Simulation summary

orthorhombic Rb2Li2ZnCdSe4 (No. 21); PET-OMAD-S (machine-learned potential); cell volume V: 496.3 Å³; number of formula units Z: 2
orthorhombic Ba2Ni2GeP (No. 62); r²SCAN+rVV10; cell volume V (Z = 4): 561.1 Å³
cubic ZrO2 (Fm-3m); revTPSS; cell volume V (12 atoms): 132.5 Å³
tetragonal BaC2; AM05; cell volume V: 135.9 Å³; number of formula units Z: 2; volume per atom: 22.65 Å³
tetragonal Ta4AuIn3 (No. 123); optB88-vdW; cell volume V (8 atoms): 153.0 Å³; volume per atom: 19.12 Å³
SrAuIn2Ge (I4mm); PBEsol; cell volume V: 240.6 Å³; number of atoms in the cell: 10
KLaHf2O6 (Pmm2); LDA; cell volume V (10 atoms): 133.1 Å³
orthorhombic CaIrS2O (No. 63); r²SCAN; cell volume V: 326.3 Å³; number of atoms in the cell: 20